Within r²SCAN, Zr2TcPd in Fm-3m is found to have an unscreened Drude plasma energy of 5.25 eV, a lowest plasmon energy of 11.22 eV, a quasi-static Q_LSPR (−ε_1/ε_2) at 633 nm of 0.12, a total solar absorptance of an opaque surface of 40 %, a visible light transmittance of a 10 nm film of 24 % and an average interband contribution to Im(ε) in the 800–2500 nm range of 37.

SmCoC2 in Amm2 was studied in r²SCAN, where its unscreened Drude plasma energy equals 2.14 eV, its minimum unscreened plasma energy over polarizations equals 2.04 eV, its lowest plasmon energy equals 14.41 eV, its total solar absorptance of an opaque surface equals 56 %, its visible light transmittance of a 10 nm film equals 38 % and its spectral extent of optical hyperbolicity equals 0.00 eV.

Within r²SCAN, Y5Sc3Se8 in R-3m is found to have an unscreened Drude plasma energy of 5.58 eV, a lowest plasmon energy of 2.69 eV, a width of the transparent region above the plasmon frequency of 0.00 eV, a quasi-static Q_LSPR (−ε_1/ε_2) at 633 nm of 1.9, a total solar absorptance of an opaque surface of 33 % and a visible light transmittance of a 10 nm film of 77 %.

Within r²SCAN, LaY2Pd2 in P4/mbm is found to have an unscreened Drude plasma energy of 2.86 eV, a minimum unscreened plasma energy over polarizations of 2.66 eV, a lowest plasmon energy of 10.60 eV, a quasi-static Q_LSPR (−ε_1/ε_2) at 633 nm of 0.32, a total solar absorptance of an opaque surface of 40 % and a visible light transmittance of a 10 nm film of 29 %.

Within r2SCAN+rVV10, La4AsS3 in Pm-3m is found to have an unscreened Drude plasma energy of 4.75 eV, a lowest plasmon energy of 1.88 eV, a width of the transparent region above the plasmon frequency of 0.00 eV, a total solar absorptance of an opaque surface of 49 %, a visible light transmittance of a 10 nm film of 74 % and an average interband contribution to Im(ε) in the 800–2500 nm range of 2.4.

Within r²SCAN, Hf4SiC2S in P-6m2 is found to have an unscreened Drude plasma energy of 3.92 eV, a minimum unscreened plasma energy over polarizations of 2.69 eV, a lowest plasmon energy of 20.64 eV, a quasi-static Q_LSPR (−ε_1/ε_2) at 633 nm of 0.15, a total solar absorptance of an opaque surface of 46 % and a visible light transmittance of a 10 nm film of 30 %.